Formula & Symmetry & Theory & Result \\
\hline
LaNiAl9 & P63/mmc & r2SCAN & absolute value of eQV_zz/h at the nickel nucleus 1.11 MHz; frequency of the uppermost Ni NQR line 0.556 MHz \\
CoAsTe & Pmn21 & r2SCAN & absolute value of eQV_zz/h at the arsenic nucleus 152 MHz; frequency of the uppermost As NQR line 75.9 MHz; EFG V_zz (Te) 19.2 ×10²¹ V/m²; η_Q(Te) 0.70 \\